First-principles data

compound; space group; theory; result
Al3InSc4; Pmma; r²SCAN; "mean Bader atomic volume of scandium 13.0 Å³; mean Bader atomic volume of indium 29.5 Å³; mean Bader atomic volume of aluminum 26.3 Å³"
Ba3SiO5; I4/mcm; r²SCAN; "electron polaron coupling constant α 6.44; hole polaron coupling constant (Froehlich alpha) 6.24; effective LO phonon energy ħω_LO 45 meV"
AlAgBa; P2_1/c; r²SCAN; "Ba-site V_zz -2.77 ×10²¹ V/m²; asymmetry parameter of the electric field gradient at Ba 0.92; magnitude of the Ba quadrupole coupling constant 15.8 MHz; position of the highest-frequency peak in the barium NQR spectrum 8.97 MHz; Ag-site V_zz 16.2 ×10²¹ V/m²; asymmetry parameter of the electric field gradient at Ag 0.09"
Mn2BaO3; Immm; GW (G0W0@r2SCAN); computed electronic band gap 2.34 eV